## HfZr4TiSi4 (space group P4/m), (121) surface
r2SCAN results
remark: on (121), O next to Hf and Zr, H to Ti and Zr
DFT-r2SCAN energy of side-by-side H₂O dissociation products: -3.56 eV

## La4YTe7 (space group C2/m), (001) surface
r2SCAN results
remark: on the second side of (001), O next to La, H to Te
DFT-r2SCAN energy of side-by-side H₂O dissociation products: -1.06 eV

## LiIr₄Al₃ (space group I4/mmm), (001) surface plane
r2SCAN results
remark: on the LiAl side of (001), O next to Al, H to Ir
DFT-r2SCAN energy of side-by-side H₂O dissociation products: -1.70 eV